r2SCAN+rVV10 gives HfSc2Rb2S6 [C2/m] a formation energy per atom of -2.0 eV per atom.